DFT results

1. La2AsTe (P4/mmm): PET-OMAD-S (machine-learned potential) volume of the unit cell 123.4 Å³, number of atoms in the cell 4
2. Ag₄Ga₄TeSSe₆ (P1): PBEsol volume of the unit cell 400.4 Å³, number of atoms in the cell 16
3. InAl₃P₂Sb₂ (Cm): PBEsol volume of the unit cell (16 atoms) 410.4 Å³
4. MgZnO2 (Cmmm): r2SCAN volume of the unit cell 197.3 Å³, number of atoms in the cell 16
5. SnGe3C4 (Pm): PET-OMat-S (machine-learned potential) volume of the unit cell 109.3 Å³, number of atoms in the cell 8
6. MgGa₆Sn₂ (C2/m): r2SCAN volume of the unit cell (Z = 2) 367.4 Å³, volume per atom 20.41 Å³
7. Na2MnGe2Se6 (I4/mcm): r2SCAN+rVV10 volume of the unit cell 1138 Å³, number of atoms in the cell 44, volume per atom 25.87 Å³
8. CsCdCl3 (P4/mmm): r2SCAN+rVV10 volume of the unit cell (5 atoms) 142.2 Å³, volume per atom 28.45 Å³
9. ordered Hf₀.₅Zr₀.₅N (Pmmn): r2SCAN volume of the unit cell 94.28 Å³, number of atoms in the cell 8, volume per atom 11.78 Å³
10. C6Br4S4 (P21/c): rVV10 volume of the unit cell (28 atoms) 598.8 Å³
11. Sr₂MgPd₂Zn (Ibam): r2SCAN volume of the unit cell 587.3 Å³, number of formula units Z 4, volume per atom 24.47 Å³
12. ordered RuGe₀.₂Si₀.₈ (P4/mmm): TM volume of the unit cell (10 atoms) 125.9 Å³
13. Ta₂V₃Ge (R3̄m): r2SCAN volume of the unit cell (hexagonal axes) 269.1 Å³, number of formula units Z 3
14. HfSi₃C₂Ge₂ (P3m1): PBE volume of the unit cell (Z = 1) 120.4 Å³
15. Mg₃Cu₄Al (I4/mmm): PBEsol volume of the unit cell (16 atoms) 230.3 Å³
16. Ca₃IrO₆ (R3̄c): r2SCAN volume of the unit cell (hexagonal axes, Z = 6) 802.8 Å³, volume per atom 13.38 Å³
17. PCl4 (Cm): r2SCAN+D4 volume of the unit cell (20 atoms) 585.6 Å³
18. Ru₂NiCo (R3̄m): PBEsol volume of the unit cell (hexagonal axes) 143.7 Å³, number of formula units Z 3
19. Mg₃Cd₂ZnTe₆ (P3m1): PBEsol volume of the unit cell (Z = 1) 392.6 Å³
20. LaTiO₃Br (C2/m): r2SCANh volume of the unit cell (24 atoms) 419.5 Å³
21. CuAlSnS4 (I-4): r2SCAN volume of the unit cell 304.5 Å³, number of atoms in the cell 14
22. Ti2Pd9Sn (P4/mmm): r2SCAN volume of the unit cell (Z = 1) 182.0 Å³, volume per atom 15.17 Å³
23. Cd₂Hg₂SSe₃ (P3m1): r2SCAN+D3(BJ) volume of the unit cell 222.9 Å³, number of formula units Z 1
24. thortveitite-type In₂Ge₂O₇ (C2/m): revPBE volume of the unit cell 307.8 Å³, number of atoms in the cell 22
25. NiAu₂In (P4/mmm): r2SCAN volume of the unit cell 65.72 Å³, number of atoms in the cell 4
26. Mg₂SeBr₂ (P3̄m1): LDA volume of the unit cell (Z = 1) 115.6 Å³
27. LiY6S8 (Fm-3m): r2SCAN volume of the unit cell (Z = 4) 1322 Å³
28. Fe (Fm3̄m): EAM (force field) volume of the unit cell (4 atoms) 48.96 Å³, volume per atom 12.24 Å³
29. Fe₄RuSi₅ (P4/mmm): r2SCAN volume of the unit cell 106.4 Å³, number of atoms in the cell 10, volume per atom 10.64 Å³
30. SnPb5Se6 (P-31m): GFN1-xTB (tight binding) volume of the unit cell 305.7 Å³, number of formula units Z 1
31. cubic Lu₂O₃: PW91 volume of the unit cell 1142 Å³, number of formula units Z 16
32. Mn₂Co₂N (P4/mmm): PBEsol volume of the unit cell (5 atoms) 50.48 Å³, volume per atom 10.10 Å³